CoPt3Ni2Ta3 (space group Imm2, #44) by PBEsol+DMFT → Sommerfeld parameter γ 39.924 mJ/(mol K²)
Ni3Si (space group Fm-3m, #225) by PBEsol+DMFT → Sommerfeld parameter γ 7.652 mJ/(mol K²)
LaCoSn6 (space group P4/mmm, #123), at 1 GPa by PBEsol+DMFT → Sommerfeld parameter γ 18.896 mJ/(mol K²)
Sc4AsTe3 (space group Cmmm, #65) by PBEsol → lowest zone-center optical phonon frequency (negative if imaginary) 47.55 1/cm, mean linear expansion coefficient α at room temperature 12.79 ×10⁻⁶ K⁻¹, Grüneisen constant γ at room temperature 1.647, C_p(300 K) 196.32 J/(mol K), entropy at 298.15 K 288.48 J/(mol K)